Simulation summary

| Compound | Space group | Theory | Result |
|---|---|---|---|
| hexagonal MnRhP | P-62m, #189 | DFT-r2SCAN | unit cell volume (Z = 3) 120.9 Å³ |
| TmPtOS2Cl | P-3m1 | vdW-DF-cx | unit cell volume 429.8 Å³; number of formula units Z 4; volume per atom 17.91 Å³ |
| clinoenstatite (MgSiO3) | - | rigid-ion Morse (force field) | unit cell volume 429.2 Å³; number of formula units Z 8 |
| cubic Na | Im-3m, #229 | rSCAN | unit cell volume (2 atoms) 76.74 Å³ |
| trigonal Hf3Se2S4 | P3m1, #156 | r2SCAN+rVV10 | volume of the conventional unit cell 209.7 Å³; number of formula units Z 1; volume per atom 23.30 Å³ |
| tetragonal CuCd2GaTe4 | I-42m, #121 | r2SCAN+rVV10 | volume of the unit cell (Z = 2) 489.4 Å³ |
| In2AsSb | P3m1 | DFT-PBE | cell volume V 130.8 Å³; number of atoms in the cell 4 |
| Sc5TiAg4 | P4/mmm | DFT-r2SCAN | unit cell volume (Z = 1) 202.0 Å³ |